CoIr3Ge4 (Pm, No. 6)
functional: DFT-LDA
remark: doubtful: it includes the strain energy of another functional's geometry
energy of mixing from CoGe and IrGe in the Pnma structure: 7.639 meV/atom